r²SCAN predicts that Cu3VTeS3 in R3m (remark: signs depend on the cell's orientation) has a 13 component of the linear electro-optic tensor r of 1.28 pm/V, a 33 component of the linear electro-optic tensor r of 0.92 pm/V, a 51 component of the linear electro-optic tensor r of 0.75 pm/V and a 22 component of the linear electro-optic tensor r of 0.13 pm/V.